We ran r²SCAN on SrSbO2Cl (Cmcm) and found that its rms displacement at 298 K (Sr, a) is 0.095 Å, its rms displacement at 298 K (Sr, b) is 0.099 Å, its rms displacement at 298 K (Sr, c) is 0.090 Å, its rms displacement at 298 K (Sb, a) is 0.089 Å, its rms displacement at 298 K (Sb, b) is 0.087 Å and its rms displacement at 298 K (Sb, c) is 0.071 Å.
When Sr2BN2I (P2_1/m) is calculated with r²SCAN, the rms displacement at 298 K (N, a) is 0.120 Å, the rms displacement at 298 K (N, b) is 0.117 Å, the rms displacement at 298 K (N, c) is 0.123 Å, the rms displacement at 298 K (I, a) is 0.127 Å, the rms displacement at 298 K (I, b) is 0.132 Å and the rms displacement at 298 K (I, c) is 0.144 Å.
We ran r²SCAN on huntite-type YGa3(BO3)4 and found that its rms displacement at 298 K (O, c) is 0.095 Å and its rms displacement at 298 K (O, perpendicular to c) is 0.077 Å.
We ran r2SCAN+rVV10 on La3AlVSe7 (P63) and found that its rms displacement at 298 K (Se, c) is 0.097 Å and its rms displacement at 298 K (Se, perpendicular to c) is 0.096 Å.
When CaCoP2O7 (P-1) is calculated with r2SCAN+U, the rms displacement at 298 K (P, a) is 0.075 Å, the rms displacement at 298 K (P, b) is 0.070 Å, the rms displacement at 298 K (P, c) is 0.068 Å, the rms displacement at 298 K (O, a) is 0.100 Å, the rms displacement at 298 K (O, b) is 0.092 Å and the rms displacement at 298 K (O, c) is 0.089 Å.
We ran r2SCAN+U+rVV10 on Sr2CrO3Br (P4/nmm) and found that its rms displacement at 298 K (Br, c) is 0.111 Å and its rms displacement at 298 K (Br, perpendicular to c) is 0.092 Å.
When Ba2HI2F (P-4m2) is calculated with r2SCAN+rVV10, the rms displacement at 298 K (F, c) is 0.125 Å and the rms displacement at 298 K (F, perpendicular to c) is 0.122 Å.
We ran r2SCAN+U on Ba3CoRu2O9 (P-3m1) and found that its rms displacement at 298 K (O, c) is 0.081 Å and its rms displacement at 298 K (O, perpendicular to c) is 0.081 Å.
We ran r2SCAN+U+rVV10 on VNICl3 (P-1) and found that its rms displacement at 298 K (V, a) is 0.123 Å, its rms displacement at 298 K (V, b) is 0.122 Å, its rms displacement at 298 K (V, c) is 0.133 Å, its rms displacement at 298 K (N, a) is 0.153 Å, its rms displacement at 298 K (N, b) is 0.126 Å and its rms displacement at 298 K (N, c) is 0.144 Å.
When ordered Ba0.5Sr0.5TiN2 (P4mm) is calculated with r²SCAN, the rms displacement at 298 K (N, c) is 0.091 Å and the rms displacement at 298 K (N, perpendicular to c) is 0.081 Å.
We ran r²SCAN on Ba2Y2CuPtO8 (Pnma) and found that its rms displacement at 298 K (Cu, a) is 0.078 Å, its rms displacement at 298 K (Cu, b) is 0.064 Å, its rms displacement at 298 K (Cu, c) is 0.065 Å, its rms displacement at 298 K (Pt, a) is 0.053 Å, its rms displacement at 298 K (Pt, b) is 0.054 Å and its rms displacement at 298 K (Pt, c) is 0.053 Å.
We ran r²SCAN on SrSn4(PO4)6 (R-3) and found that its rms displacement at 298 K (Sr, c) is 0.066 Å, its rms displacement at 298 K (Sr, perpendicular to c) is 0.187 Å, its rms displacement at 298 K (Sn, c) is 0.061 Å, its rms displacement at 298 K (Sn, perpendicular to c) is 0.069 Å, its rms displacement at 298 K (P, c) is 0.070 Å and its rms displacement at 298 K (P, perpendicular to c) is 0.069 Å.
We ran r2SCAN+rVV10 on Si2Se (Cmcm) and found that its rms displacement at 298 K (Si, a) is 0.096 Å, its rms displacement at 298 K (Si, b) is 0.116 Å, its rms displacement at 298 K (Si, c) is 0.083 Å, its rms displacement at 298 K (Se, a) is 0.138 Å, its rms displacement at 298 K (Se, b) is 0.115 Å and its rms displacement at 298 K (Se, c) is 0.086 Å.
We ran r²SCAN on Sr2CuO3 (Immm) and found that its rms displacement at 298 K (Sr, a) is 0.074 Å, its rms displacement at 298 K (Sr, b) is 0.077 Å, its rms displacement at 298 K (Sr, c) is 0.069 Å, its rms displacement at 298 K (Cu, a) is 0.081 Å, its rms displacement at 298 K (Cu, b) is 0.062 Å and its rms displacement at 298 K (Cu, c) is 0.063 Å.
We ran r²SCAN on BaTiOF4 (Pbcm) and found that its rms displacement at 298 K (Ba, a) is 0.111 Å, its rms displacement at 298 K (Ba, b) is 0.095 Å, its rms displacement at 298 K (Ba, c) is 0.104 Å, its rms displacement at 298 K (Ti, a) is 0.095 Å, its rms displacement at 298 K (Ti, b) is 0.077 Å and its rms displacement at 298 K (Ti, c) is 0.076 Å.
We ran r2SCAN+rVV10 on RbSm2CuSe4 (Cmcm) and found that its rms displacement at 298 K (Cu, a) is 0.129 Å, its rms displacement at 298 K (Cu, b) is 0.122 Å, its rms displacement at 298 K (Cu, c) is 0.114 Å, its rms displacement at 298 K (Se, a) is 0.090 Å, its rms displacement at 298 K (Se, b) is 0.100 Å and its rms displacement at 298 K (Se, c) is 0.106 Å.
When FeHfSbO6 (P4_2nm) is calculated with r2SCAN+U, the rms displacement at 298 K (O, c) is 0.066 Å and the rms displacement at 298 K (O, perpendicular to c) is 0.077 Å.
We ran r²SCAN on Cu2MnGeS4 (I-42m) and found that its rms displacement at 298 K (S, c) is 0.096 Å and its rms displacement at 298 K (S, perpendicular to c) is 0.097 Å.
We ran r2SCAN+U on Sr2Co(SeO3)3 (P-1) and found that its rms displacement at 298 K (Se, a) is 0.098 Å, its rms displacement at 298 K (Se, b) is 0.090 Å, its rms displacement at 298 K (Se, c) is 0.093 Å, its rms displacement at 298 K (O, a) is 0.122 Å, its rms displacement at 298 K (O, b) is 0.123 Å and its rms displacement at 298 K (O, c) is 0.121 Å.
We ran r²SCAN on B-type AlP3O9 (P2_1/c) and found that its rms displacement at 298 K (Al, a) is 0.069 Å, its rms displacement at 298 K (Al, b) is 0.072 Å, its rms displacement at 298 K (Al, c) is 0.070 Å, its rms displacement at 298 K (P, a) is 0.075 Å, its rms displacement at 298 K (P, b) is 0.072 Å and its rms displacement at 298 K (P, c) is 0.071 Å.
We ran r²SCAN on Mg2V2O7 (C2/c) and found that its rms displacement at 298 K (Mg, a) is 0.101 Å, its rms displacement at 298 K (Mg, b) is 0.080 Å, its rms displacement at 298 K (Mg, c) is 0.083 Å, its rms displacement at 298 K (V, a) is 0.091 Å, its rms displacement at 298 K (V, b) is 0.090 Å and its rms displacement at 298 K (V, c) is 0.073 Å.
When CaLa2TiO6 (P2_1/c) is calculated with r²SCAN, the rms displacement at 298 K (Ti, a) is 0.066 Å, the rms displacement at 298 K (Ti, b) is 0.068 Å, the rms displacement at 298 K (Ti, c) is 0.066 Å, the rms displacement at 298 K (O, a) is 0.088 Å, the rms displacement at 298 K (O, b) is 0.089 Å and the rms displacement at 298 K (O, c) is 0.091 Å.
When Ba2AlH7 (C2/c) is calculated with r²SCAN, the rms displacement at 298 K (H, a) is 0.163 Å, the rms displacement at 298 K (H, b) is 0.174 Å and the rms displacement at 298 K (H, c) is 0.170 Å.
When Gd(SO4)Cl (P2_1/c) is calculated with r²SCAN, the rms displacement at 298 K (Cl, a) is 0.103 Å, the rms displacement at 298 K (Cl, b) is 0.126 Å, the rms displacement at 298 K (Cl, c) is 0.118 Å, the rms displacement at 298 K (O, a) is 0.105 Å, the rms displacement at 298 K (O, b) is 0.112 Å and the rms displacement at 298 K (O, c) is 0.113 Å.
We ran r²SCAN on Ca2Hf3S8 (C2/m) and found that its rms displacement at 298 K (Ca, a) is 0.101 Å, its rms displacement at 298 K (Ca, b) is 0.110 Å, its rms displacement at 298 K (Ca, c) is 0.113 Å, its rms displacement at 298 K (Hf, a) is 0.099 Å, its rms displacement at 298 K (Hf, b) is 0.092 Å and its rms displacement at 298 K (Hf, c) is 0.093 Å.
When C8H8Cl2N4Zn (Ccce) is calculated with r2SCAN+rVV10, the rms displacement at 298 K (N, a) is 0.129 Å, the rms displacement at 298 K (N, b) is 0.160 Å, the rms displacement at 298 K (N, c) is 0.132 Å, the rms displacement at 298 K (H, a) is 0.207 Å, the rms displacement at 298 K (H, b) is 0.233 Å and the rms displacement at 298 K (H, c) is 0.204 Å.
We ran r2SCAN+rVV10 on olivine-type Mn2SnSe4 and found that its rms displacement at 298 K (Se, a) is 0.108 Å, its rms displacement at 298 K (Se, b) is 0.113 Å and its rms displacement at 298 K (Se, c) is 0.103 Å.
When Ni3Pt (I4/mmm) is calculated with r²SCAN, the rms displacement at 298 K (Ni, c) is 0.070 Å, the rms displacement at 298 K (Ni, perpendicular to c) is 0.070 Å, the rms displacement at 298 K (Pt, c) is 0.063 Å and the rms displacement at 298 K (Pt, perpendicular to c) is 0.062 Å.
We ran r2SCAN+U on MgCoTeO6 (P-31c) and found that its rms displacement at 298 K (O, c) is 0.075 Å and its rms displacement at 298 K (O, perpendicular to c) is 0.070 Å.
We ran r²SCAN on Pb2CrO5 (C2/m) and found that its rms displacement at 298 K (O, a) is 0.145 Å, its rms displacement at 298 K (O, b) is 0.174 Å and its rms displacement at 298 K (O, c) is 0.161 Å.
We ran r2SCAN+U on CoTi2O2(PO4)2 (P2_1/c) and found that its rms displacement at 298 K (Co, a) is 0.082 Å, its rms displacement at 298 K (Co, b) is 0.071 Å, its rms displacement at 298 K (Co, c) is 0.082 Å, its rms displacement at 298 K (Ti, a) is 0.063 Å, its rms displacement at 298 K (Ti, b) is 0.068 Å and its rms displacement at 298 K (Ti, c) is 0.064 Å.
We ran r²SCAN on Li3VO4 (Pmn2_1) and found that its rms displacement at 298 K (O, a) is 0.091 Å, its rms displacement at 298 K (O, b) is 0.092 Å and its rms displacement at 298 K (O, c) is 0.101 Å.